Computed values

## PdCu7 (space group Im-3m)
PBE results
cell volume V (16 atoms): 200.5 Å³

## AlCuPtRu (space group P42/mmc)
r2SCAN results
remark: doubtful
cell volume V (Z = 2): 106.4 Å³

## CsF10Pm3 (space group Fm-3m)
r2SCAN results
cell volume V (Z = 8): 1745 Å³

## NiSb4Sc4 (space group P-1)
r2SCAN results
cell volume V (Z = 2): 421.9 Å³

## Ag13In2 (space group P-1)
r2SCAN results
cell volume V (Z = 1): 268.1 Å³
volume per atom: 17.87 Å³

## RuZn3 (space group I4/mmm)
PET-OMat-S (machine-learned potential) results
cell volume V (Z = 4): 223.2 Å³

## F5Fe2ORb (space group I41md)
r²SCAN+U results
cell volume V (36 atoms): 546.5 Å³

## Ge4Ta7 (space group C2/m)
r2SCAN results
cell volume V (Z = 2): 367.0 Å³
volume per atom: 16.68 Å³

## Cl12Mn7 (space group R-3m)
r²SCAN+U+rVV10 results
cell volume V (hexagonal axes, 57 atoms): 1293 Å³
volume per atom: 22.68 Å³

## Zn3Al2S6 (space group R3)
r2SCAN results
cell volume V (hexagonal axes, 33 atoms): 683.4 Å³
volume per atom: 20.71 Å³

## Li7Ba2Pd (space group R3m)
PBEsol results
cell volume V (hexagonal axes, Z = 3): 794.4 Å³

## PdTe4Zr (space group P-3m1)
rSCAN results
cell volume V (6 atoms): 174.8 Å³

## N3Ti2Zr (space group Immm)
PBEsol results
cell volume V (12 atoms): 122.6 Å³
volume per atom: 10.21 Å³

## bcc elemental tantalum
PBEsol results
cell volume V (2 atoms): 35.33 Å³

## barium dihydride (space group P4/nmm)
r²SCAN+rVV10 results
cell volume V (Z = 2): 110.5 Å³

## FeMgNi2Sb2 (space group I-42d)
r2SCAN results
cell volume V (Z = 4): 416.2 Å³

## Sr2GeS4 (space group P21/m)
PBEsol results
cell volume V: 341.0 Å³
number of formula units Z: 2

## Ba2CuIr3O12 (space group C2/m)
r2SCAN results
cell volume V (36 atoms): 482.4 Å³

## PtSe4Ta (space group P2/m)
LDA results
cell volume V (Z = 1): 127.6 Å³
volume per atom: 21.27 Å³

## O7Sc3Y2 (space group C2/m)
PBE results
cell volume V: 289.2 Å³
number of formula units Z: 2

## B4NP2Sb (space group P-4m2)
PBEsol results
cell volume V: 91.27 Å³
number of formula units Z: 1

## GeHg10S8Se4Tc (space group P1)
r²SCAN+rVV10 results
cell volume V (Z = 1): 625.9 Å³

## AlAuSeTe (space group R3m)
SevenNet-0 (machine-learned potential) results
cell volume V (hexagonal axes, Z = 3): 341.2 Å³

## ThNiP (space group I41md)
r2SCAN results
cell volume V (12 atoms): 219.5 Å³